Q: What does DFT-PBE give for Ba2CuO2I in C2/m?
A: The conventional cell volume is 375.7 Å³ and the number of formula units Z is 2.

Task: estimate the DFT-PBE result for Ge in Fmmm.
Answer: conventional cell volume (16 atoms) 309.6 Å³ and volume per atom 19.35 Å³

Q: What does DFT (r2SCAN) give for NiSn in P6/mmm?
A: The conventional cell volume (Z = 3) is 102.2 Å³.

Task: estimate the PET-OMAD-S (machine-learned potential) result for ZnCd3SSe2Te in Amm2.
Answer: conventional cell volume (16 atoms) 434.4 Å³